Calculated properties

formula & space group & functional & result \\
\hline
MnFeO$_{3}$H & Cmc2$_{1}$ & r²SCAN+U+rVV10 & unit cell volume 688.3 Å³; number of atoms in the cell 72 \\
CuPt-ordered In$_{0.5}$Ga$_{0.5}$P & - & PBEsol & unit-cell volume (hexagonal axes, 12 atoms) 272.5 Å³; volume per atom 22.71 Å³ \\